Calculated properties

[HSE06 hybrid DFT] C4H14Br2CoN2O6 in P21/c, monoclinic: atomic volume = 11.9 Å^3/atom
[r2SCAN meta-GGA] AuCu2GeTe4 in I-42m, tetragonal: density of states within about 0.2 eV of the Fermi energy = 0.450 states/eV per atom